r²SCAN+rVV10 shifted to the HSE06 gap predicts that BaYAuTe2Se in Cmcm has a refractive index na at 589 nm of 3.45, a nb(589 nm) of 3.38 and a refractive index nc at 589 nm of 3.28.